First-principles data

Formula; Space group; Method; Unit cell volume [Å³]; Number of atoms in the cell
orthorhombic AgNaTa2O6; Amm2; r2SCAN+rVV10; 245.9; 20